Computed values

- Ga$_{2}$Al$_{5}$N$_{4}$Bi$_{3}$ in No. 160: HSE calculated energy band gap 0.00 eV
- MgRh$_{2}$Zn$_{6}$ in No. 12: r²SCAN ρλ along the worst axis 16.5 ×10⁻¹⁶ Ω m²
- ScZr$_{2}$Fe in No. 44: r²SCAN formation energy 0.03 eV atom⁻¹
- C$_{9}$H$_{12}$O$_{3}$ in No. 2: r²SCAN+rVV10 energy above hull (E$_{hull}$) 144 meV per atom, cohesive energy 4.75 eV atom⁻¹, crystal density 1.41 g/cm^3
- MgTe in R-3m: rev-vdW-DF2 softest optical mode frequency at q = 0 (negative if unstable) 59.92 cm-1, mean κ$_{lat}$ (T = 300 K) 5.502 W m⁻¹ K⁻¹, κ$_{L}$ (⊥ c, 300 K) 7.555 W m⁻¹ K⁻¹, lattice contribution to the c-axis thermal conductivity at 300 K 1.395 W m⁻¹ K⁻¹, Tr(κ$_{L}$)/3 at 300 K with zero isotopic mass variance 5.641 W m⁻¹ K⁻¹
- film of InSe(0001) (R3m) on InP(111)B (F$\bar{4}$3m): r²SCAN+rVV10 work of separation per unit area 0.35 J/m², d$_{min}$ (film–substrate) 2.68 Å, interface dipole Δ -0.27 eV
- ScFeC2 in P4/nmm, (100) surface, ending in ScFeC2 over ScFeC2: r²SCAN electron work function 3.61 eV
- Ba$_{5}$Gd$_{8}$Zn$_{4}$O$_{21}$ in No. 87: r²SCAN net spin moment 0.00 μ_B/atom
- Ba$_{5}$Sc$_{6}$O$_{14}$ in No. 36: r²SCAN (remark: signs depend on the cell's orientation) piezo constant e15 -0.26 C m⁻², piezo constant e24 -0.08 C m⁻², piezo constant e31 -0.14 C m⁻², piezo constant e32 -0.17 C m⁻², piezo constant e33 -0.14 C m⁻²
- C$_{2}$H$_{6}$Br$_{2}$SSe in No. 14: r²SCAN bandgap (r2SCAN, SOC not included) 2.53 eV
- NaCaCdP in No. 216: PET-OMAD-S (machine-learned potential) bulk modulus K 38 GPa
- YTiO$_{3}$F in No. 12, electrons: HSE06 + spin-orbit coupling (remark: The electrons are so heavy that they may hop rather than move in bands, which the calculation assumes) 300 K Seebeck coefficient when doped to 1e+18 carriers per cubic centimeter -743 uV/K, 300 K Seebeck coefficient when doped to 1e+19 carriers per cubic centimeter -544 uV/K, 300 K Seebeck coefficient when doped to 1e+20 carriers per cubic centimeter -345 uV/K, 300 K Seebeck coefficient when doped to 1e+21 carriers per cubic centimeter -141 uV/K
- MnGaAl$_{2}$ in No. 139: HISS calculated energy band gap 0.00 eV
- C$_{32}$H$_{28}$F$_{6}$N$_{8}$O$_{4}$Zn in No. 2, substitutional Cl impurity at the F site (Cl$_\text{F}$), Wyckoff position 2i (0.5, 1.0, 0.66): r²SCAN+rVV10 with HSE06 band edges (0/1-) acceptor level above the valence band 4.28 eV, (0/1-) acceptor level below the conduction band 0.99 eV, (1-/2-) double acceptor level above the valence band 4.83 eV
- Ni(111) on Sc2Si2O7(110) (thortveitite structure): r²SCAN+rVV10 with HSE06 band edges n-type SBH 2.11 eV
- γ-BaAlF$_{5}$: r²SCAN energy above hull (E$_{hull}$) 9 meV per atom, cohesive energy 5.49 eV atom⁻¹, crystal density 4.59 g/cm^3; vs measured: BaAlF5 (α, orthorhombic, P212121): density 4.53 g/cm³ (powder)